Formula, Functional, Remark, TO phonon frequency at Γ [cm^-1], measured
CsCl-type TlI, revPBE+D3, D3 may have made this false; too near zero to be told from an imaginary frequency, 3.58, zone-centre TO phonon 52 cm⁻¹ (CsCl type)
tetragonal BiOCl, r2SCAN+D4, the highest polar mode's, 487, -
zinc blende HgSe, revPBE+D3, -, 125, "zone-centre TO phonon 130 cm⁻¹ (zinc blende, 298 K, resonance Raman scattering)"